Computed values

* rhombohedral CaZr(SO₄)₃ (space group R3c, no. 161), Zr_Ca center: HSE06 (remark: further charges may be stable) transition level ε(2+/+) measured from the VBM 4.47 eV, transition level ε(2+/+) measured down from the CBM 1.43 eV
* hexagonal K₂TiF₆ (dipotassium hexafluorotitanate) (space group P6₃mc, no. 186), holes in the valence band: r2SCAN+SOC (remark: The holes are so heavy that they may hop rather than move in bands, which the calculation assumes) Seebeck coefficient at 300 K and a carrier concentration of 1e+18 cm⁻³ 830 μV K⁻¹, Seebeck coefficient at 300 K and a carrier concentration of 1e+19 cm⁻³ 631 μV K⁻¹, Seebeck coefficient at 300 K and a carrier concentration of 1e+20 cm⁻³ 433 μV K⁻¹, Seebeck coefficient at 300 K and a carrier concentration of 1e+21 cm⁻³ 238 μV K⁻¹
* monoclinic KNa₃WO₅ (space group C2/m, no. 12): r2SCANh formation enthalpy -2.1 eV atom⁻¹
* triclinic C₂₈H₃₀O₂S₂ (space group P-1, no. 2): r2SCAN+rVV10 zz component of the O electric-field-gradient tensor in its principal axis system -17.3 ×10²¹ V/m², asymmetry parameter of the electric field gradient at O 0.29, O NQCC (absolute value) 10.7 MHz, frequency of the uppermost O NQR line 3.16 MHz, zz component of the S electric-field-gradient tensor in its principal axis system 15.8 ×10²¹ V/m², asymmetry parameter of the electric field gradient at S 0.45
* alpha-aluminum(III) oxide (space group R-3c, no. 167), C_Al–F_O complex: PBE0 (remark: C_Al–F_O(-3) has rearranged away from the named sites; C_Al–F_O can rearrange into a lower defect; the host may rearrange around C_Al(-3)) pairing energy (positive means attraction) for (C_Al-F_O)³⁻ from C_Al³⁻ + F_O⁰ 5.18 eV
* tetragonal MgAu₂Zn (space group P4/mmm, no. 123): r2SCAN total DOS at the Fermi energy calculated with SOC 0.25 per eV per atom
* monoclinic Sr₂Pd₂Ag₃ (space group C2/m, no. 12): r2SCAN second-order elastic constant C46 7.6 GPa
* InSb–InAsSb (Sb content 87.5%) heterointerface grown on InP₀.₃₁₂₅Sb₀.₆₈₇₅(001): HSE06+SOC (remark: a layer has next to no gap) band offset CBM(InAs₀.₁₂₅Sb₀.₈₇₅) − CBM(InSb) -0.178 eV, band offset VBM(InSb) − VBM(InAs₀.₁₂₅Sb₀.₈₇₅) 0.082 eV, computed band gap E_g of InSb 0.116 eV, computed band gap E_g of InAs₀.₁₂₅Sb₀.₈₇₅ 0.021 eV
* tetragonal Cd₂CoF₆ (space group P4₂/mnm, no. 136): r2SCAN+U maximum spin moment within an atomic sphere 2.65 μB, energy of the lowest competing magnetic order relative to the lowest altermagnetic order -0.5 meV per magnetic atom
* monoclinic LaYNi (space group P2₁/m, no. 11): r2SCAN 5d orbital population per La atom (occupied states) 2.6, occupied La 5d band centre relative to E_F -1.54 eV, 4f orbital population per La atom (occupied states) 0.2, occupied La 4f band centre relative to E_F -1.39 eV, 4d orbital population per Y atom (occupied states) 1.9, occupied Y 4d band centre relative to E_F -1.47 eV
* tetragonal VAs₂ (vanadium diarsenide) (space group I4/mcm, no. 140), NSP calculation: r2SCAN formation enthalpy -0.3 eV atom⁻¹
* trigonal MgZnTe₂ (space group P3m1, no. 156): r2SCAN+rVV10 band gap pressure coefficient 77.2 meV/GPa, computed hydrostatic deformation potential of the gap (dE_g/dlnV) -3.38 eV, computed slope of the minimum direct gap vs. ln(V/V_0) -3.38 eV, K 43.8 GPa
* tetragonal GdCu₄Al₈ (space group I4/mmm, no. 139): r2SCAN second-order elastic constant C11 210 GPa, second-order elastic constant C12 69.6 GPa, second-order elastic constant C13 60.9 GPa, second-order elastic constant C33 215 GPa, second-order elastic constant C44 69.4 GPa, second-order elastic constant C66 83.2 GPa
* trigonal K₂Pb₂Ge₂O₇ (space group P-3, no. 147): HSE06 computed E_gap 4.1 eV
* monoclinic YCu₃O₆ (space group C2/m, no. 12): r2SCAN mean atomic volume 13 A^3/atom
* monoclinic Al(TeO₃)F (space group P2₁/c, no. 14): r2SCAN 2p orbital population per O atom (occupied states) 5.1, occupied O 2p band center relative to the valence band maximum -2.82 eV, 2p orbital population per F atom (occupied states) 5.7, occupied F 2p band center relative to the valence band maximum -4.58 eV
* cubic Cd₃Te₂Cl₂ (space group I2₁3, no. 199): r2SCAN+D3(BJ) frequency of the lowest Γ-point optical mode (negative values denote imaginary frequencies) 19.99 cm⁻¹, direction-averaged optical dielectric constant 5.885, direction-averaged n(0) 2.426, n_e − n_o 0.000
* AgZn2GaSe4 (space group I-42m): r2SCAN rms atomic displacement of silver per Cartesian direction at 0 K 0.052 angstrom, rms atomic displacement of zinc per Cartesian direction at 0 K 0.050 angstrom, rms atomic displacement of gallium per Cartesian direction at 0 K 0.044 angstrom, rms atomic displacement of selenium per Cartesian direction at 0 K 0.043 angstrom
* VZnAgO4 (space group #82), Nd on the Ag site: r2SCAN with HSE06 band edges (remark: further charges may be stable) ZPL (h⁺ capture at q = +1) 2.30 eV, reorganization energy for hole capture by the q = +1 defect 0.54 eV, average phonon energy for hole capture in charge state +1 77 meV, lower bound on the Huang–Rhys factor S for hole capture in charge state +1 7.0, classical hole capture barrier (q = +1) 1.43 eV, photoluminescence peak energy for radiative recombination of a valence-band hole with the defect in charge state +1 1.76 eV
* rhombohedral Ba₆AgAu₂P (space group R3, no. 146): r2SCAN zz component of the Ag electric-field-gradient tensor in its principal axis system 0.03 ×10²¹ V/m², zz component of the P electric-field-gradient tensor in its principal axis system -0.43 ×10²¹ V/m², asymmetry parameter of the electric field gradient at P 0.00
* monoclinic BiCuO₂ (space group P2₁/m, no. 11): GW (G0W0 from r2SCAN) Z_VBM 0.69, quasiparticle residue at the bottom of the conduction band 0.79
* HfZr2S2Se2Te2 (space group Cm), +2.4% biaxial strain in the (001) plane, other dimensions held: rSCAN computed E_gap 0.0 eV
* Hf2SnSSe5 (space group Cm), +3% uniaxial strain along [010]: r2SCAN+D3(BJ) largest Hf–ligand distance in the first coordination shell 2.736 angstrom, average transverse strain -0.724 %
* trigonal CaAs₂O₆ (space group P-31m, no. 162), V_As center: r2SCAN with HSE06 band edges emission FWHM at 300 K for electron capture in charge state 0 0.90 eV